| crystal | space group | system | method | result | lab value |
|---|---|---|---|---|---|
| Nb3N | R-3c | - | r2SCAN | volumetric mass density 8.16 g cm⁻³; E$_{hull}$ (compound itself excluded from the hull) 73 meV atom⁻¹; atomisation energy per atom 6.74 eV/atom; total density of states (TDOS) at E$_F$ 0.68 per eV per atom | - |
| B$_4$GaNb$_3$ | Pmmm | - | r2SCAN | volumetric mass density 7.44 g cm⁻³; atomisation energy per atom 6.50 eV/atom; total density of states (TDOS) at E$_F$ 0.474 per eV per atom | - |
| monoclinic lithium metavanadate | - | - | r2SCAN | volumetric mass density 3.03 g cm⁻³; E$_{hull}$ (compound itself excluded from the hull) -4 meV atom⁻¹; atomisation energy per atom 5.48 eV/atom | density = 3.0005 g/cm³ (monoclinic) |
| FeTiO$_3$ (iron titanium trioxide) | P1 | - | r2SCAN+U | volumetric mass density 4.74 g cm⁻³; E$_{hull}$ (compound itself excluded from the hull) 30 meV atom⁻¹ | FeTiO3 (ilmenite, R-3): density = 4.8 g/cm³ (average for mineral) |
| ClGe$_2$HS$_4$ | P1 | - | r2SCAN+D4 | volumetric mass density 2.48 g cm⁻³; E$_{hull}$ (compound itself excluded from the hull) 23 meV atom⁻¹ | - |
| CsF$_7$HfPb | C2/c | - | PBE | volumetric mass density 6.07 g cm⁻³; E$_{hull}$ (compound itself excluded from the hull) 6 meV atom⁻¹; atomisation energy per atom 5.02 eV/atom | - |
| Cl$_2$F$_2$PbSn | Pmn2$_1$ | - | r2SCAN+rVV10 | volumetric mass density 5.90 g cm⁻³; atomisation energy per atom 3.79 eV/atom | - |
| Pt3TlP | P4mm | - | PBEsol | volumetric mass density 15.47 g cm⁻³; total density of states (TDOS) at E$_F$ 0.19 per eV per atom | - |
| Cl$_3$TlV | P6$_3$/mmc | - | r2SCAN+U | volumetric mass density 4.74 g cm⁻³; E$_{hull}$ (compound itself excluded from the hull) -14 meV atom⁻¹ | - |
| MgNi(CO3)2 | R-3 | - | r2SCAN | volumetric mass density 3.71 g cm⁻³; E$_{hull}$ (compound itself excluded from the hull) 1 meV atom⁻¹; atomisation energy per atom 5.67 eV/atom | - |
| B$_2$MnNaO$_5$ | C2/c | - | r2SCAN | volumetric mass density 3.17 g cm⁻³; E$_{hull}$ (compound itself excluded from the hull) 16 meV atom⁻¹; atomisation energy per atom 5.82 eV/atom | - |
| fluorite-type cobalt disilicide | Fm$\bar{3}$m | uniaxial [001] strain of -0.75% | PBEsol | volumetric mass density 5.110 g cm⁻³; ⟨d$_{NN}$⟩ 2.299 angstrom; smallest first-neighbour distance of silicon 2.299 angstrom; longest Si–X distance (X = first-shell neighbor) 2.299 angstrom; ⟨ε$_⊥$⟩ 0.283 % | unstrained CoSi2 (cubic, Fm-3m): density = 4.95 g/cm³ |
| IF$_3$ (iodine(III) fluoride) | Pnma | - | r2SCAN+rVV10 | volumetric mass density 4.44 g cm⁻³; E$_{hull}$ (compound itself excluded from the hull) 123 meV atom⁻¹; atomisation energy per atom 2.46 eV/atom | - |
| LiMoN2 | R3m | - | r2SCAN | volumetric mass density 5.65 g cm⁻³; atomisation energy per atom 4.82 eV/atom; total density of states (TDOS) at E$_F$ 0.59 per eV per atom | - |
| AsFeMn | P$\bar{6}$2m | - | r2SCAN | volumetric mass density 7.26 g cm⁻³; E$_{hull}$ (compound itself excluded from the hull) 91 meV atom⁻¹; atomisation energy per atom 3.79 eV/atom; total density of states (TDOS) at E$_F$ 0.40 per eV per atom | - |
| NiO | Fm-3m | - | r2SCAN+U | volumetric mass density 6.78 g cm⁻³; E$_{hull}$ (compound itself excluded from the hull) -98 meV atom⁻¹ | density = 6.67 g/cm³ (bunsenite) |